First-principles data

| formula | symmetry | system | functional | remark | result | expt. |
|---|---|---|---|---|---|---|
| Pd5InTe | P4/mmm, no. 123 | - | r2SCAN meta-GGA | - | computed Eg (with SOC) 0.00 eV | - |
| amorphous silicon barium oxynitride (Ba/(Si+Ba) = 0.37, N/(N+O) = 0.51) | - | - | r2SCAN+rVV10 | a learned potential made the glass; this method failed its lab check; its conductivities tend to be low | 100 K thermal conductivity by the Allen-Feldman (AF) method 0.291 W/(m K); 150 K thermal conductivity by the Allen-Feldman (AF) method 0.392 W/(m K); 200 K thermal conductivity by the Allen-Feldman (AF) method 0.466 W/(m K); 250 K thermal conductivity by the Allen-Feldman (AF) method 0.520 W/(m K); 400 K thermal conductivity by the Allen-Feldman (AF) method 0.616 W/(m K); 500 K thermal conductivity by the Allen-Feldman (AF) method 0.650 W/(m K) | - |
| Rb2UBr6 | Fm-3m, no. 225 | biaxially strained by +3% in the (001) plane | v2-sregTM | - | maximum site-projected spin moment 2.108 μB | - |
| Sn8Ge7Si | P1 | Al substituting for Sn (site 3 of 8), 1 in 16 | SevenNet-l3i5 (machine-learned potential) | - | energy of substitution -0.17 eV | - |
| Ca2MgRhO6 | R-3, no. 148 | biaxially strained by -1.2% in the (0001) plane | OFR2 | not the ground state | average DOS within approximately ±0.2 eV of the Fermi level 0.299 states/eV per atom; spin polarization near the Fermi level 13.07 %; maximum site-projected spin moment 1.269 μB | - |
| BaO | Pm-3n | - | r2SCAN+rVV10 | - | computed electronic band gap 0.94 eV | BaO (rocksalt, Fm-3m): band gap 4.0 eV |
| vaterite calcium carbonate (Ama2 model) | - | - | r2SCAN meta-GGA | - | distance to the convex hull 46 meV atom⁻¹; cohesive energy Ec 6.03 eV atom⁻¹; ρ 2.71 g/cc | CaCO3 (R-3c): cohesive energy 2850 kJ/mol (standard enthalpy of atomisation); CaCO3 (trigonal (marble), R-3c): density 2.71 g/cm³ |
| ZrBi | P4/nmm, no. 129 | - | r2SCAN+rVV10 | - | Fermi-level density of states 0.55 per eV per atom | - |
| CdGePAs | R3m | - | DFT (PBEsol) | - | lowest zone-center optical phonon frequency (negative if imaginary) 51.26 cm⁻¹ | - |
| BaCu4Ge2 | Cmmm, no. 65 | - | r2SCAN meta-GGA | - | reflectivity at 450 nm 48 %; reflectivity at 550 nm 53 %; reflectivity at 633 nm 49 %; reflectivity at 650 nm 49 % | - |
| VMo4Si3 | I4/mcm | (101) surface, 6.4 Å film | DFT (PBEsol) | - | computed electronic band gap 0.00 eV | - |
| δ-NbN(100) on a cubic NaF(100) substrate, coincidence cell 2 | - | - | r2SCAN+rVV10 | - | shortest film–substrate distance 2.34 Å; interface dipole 1.12 eV | - |
| BaSr2Al2As4 | C2/m | - | r2SCAN+rVV10 | - | Al–As nearest-neighbor distance 2.39 Å; Sr–As nearest-neighbor distance 3.20 Å; Ba–As nearest-neighbor distance 3.27 Å | - |
| MnFeSe2 | P-4m2, no. 115 | - | r2SCAN+rVV10 | - | maximum phonon frequency 284 cm⁻¹; mean vibrational frequency 163 cm⁻¹; Debye temperature θD from the average phonon frequency 313 K; largest phonon DOS gap 0 cm⁻¹; zero-point energy 30.4 meV atom⁻¹; specific heat capacity at constant volume cV (T = 298 K) 0.349 J/g·K | - |
| ZnCu2GeTeSe3 | Cm | - | DFT-LDA | doubtful: it includes the strain energy of another functional's geometry | formation energy per atom -0.27 eV atom⁻¹ | - |
| In2Sn3Bi2 | Pnnm, no. 58 | - | r2SCAN+rVV10 | - | bulk resistivity times mean free path along the axis where the product is largest 23.0 ×10⁻¹⁶ Ω m² | - |
| C6H6IN | P3_2, no. 145 | - | r2SCAN+rVV10 | - | C11 20.6 GPa; C12 8.1 GPa; C13 8.1 GPa; C33 13.5 GPa; C44 5.8 GPa; C14 -2.7 GPa | - |
| MoP2 | Cmc21 | - | PET-OMat-S (machine-learned potential) | - | lowest zone-center optical phonon frequency (negative if imaginary) 181.4 cm⁻¹ | - |
| Ba2Mg4GaGe3 | P-4m2, no. 115 | - | r2SCAN meta-GGA | - | ρ 4.38 g/cc | - |
| Co4Fe3Ni | P-4m2 | - | r2SCAN meta-GGA | - | average DOS within approximately ±0.2 eV of the Fermi level 0.645 states/eV per atom; spin polarization near the Fermi level -55.61 %; maximum site-projected spin moment 2.846 μB | - |
| VCoRhGe | I-4m2, no. 119 | - | r2SCAN meta-GGA | - | incompressibility 215 GPa | - |
| Zr2TiN | Immm, no. 71 | - | r2SCAN meta-GGA | - | G-modulus 78 GPa; Young's modulus 199 GPa | - |
| monoclinic B4C(010) on a cubic Si(111) substrate | - | - | r2SCAN+rVV10 | - | shortest film–substrate distance 1.91 Å | - |
| MgPd2Zn2 | P4/mbm, no. 127 | - | r2SCAN meta-GGA | - | number of electrons in occupied 4d states per Pd atom 9.6; DOS-weighted average of E − EF over occupied Pd 4d states -3.37 eV; number of electrons in occupied 3d states per Zn atom 10; DOS-weighted average of E − EF over occupied Zn 3d states -7.38 eV | - |